DFT (r2SCAN) gives Ba$_{2}$Nb$_{5}$O$_{9}$ (space group P4/mmm, No. 123) a width of the hyperbolic energy window of 0.46 eV, a C* (CIE L*C*h) of 14, a lightness L* of 64, an a* value of -1, a b* of 14 and a lowest of the three principal plasma energies of 1.24 eV.
r²SCAN+rVV10 gives CdSn$_{2}$As$_{2}$ (space group R$\bar{3}$m, No. 166) a width of the hyperbolic energy window of 0.00 eV, a C* (CIE L*C*h) of 7, a lightness L* of 82, an a* value of 0.00, a b* of -7 and a lowest of the three principal plasma energies of 4.53 eV.
DFT (r2SCAN) gives CaHg$_{2}$Bi (space group I4/mmm, No. 139) a width of the hyperbolic energy window of 0.00 eV, a C* (CIE L*C*h) of 2, a lightness L* of 85, an a* value of -1, a b* of 1 and a lowest of the three principal plasma energies of 5.05 eV.
DFT (r2SCAN) gives HfMoN (space group P4/nmm, No. 129) a width of the hyperbolic energy window of 0.00 eV, a C* (CIE L*C*h) of 9, a lightness L* of 70, an a* value of 6, a b* of -6 and a lowest of the three principal plasma energies of 4.40 eV.
DFT (r2SCAN) predicts that GeTa$_{2}$SbS$_{4}$ (space group P$\bar{3}$m1, No. 164) has a width of the hyperbolic energy window of 0.59 eV, a C* (CIE L*C*h) of 10, a lightness L* of 72, an a* value of 8, a b* of 5 and a lowest of the three principal plasma energies of 1.99 eV.
DFT (r2SCAN) gives CdIn (space group R$\bar{3}$m, No. 166) a width of the hyperbolic energy window of 0.00 eV, a C* (CIE L*C*h) of 0.0, a lightness L* of 97, an a* value of 0.00, a b* of 0.0 and a lowest of the three principal plasma energies of 8.62 eV.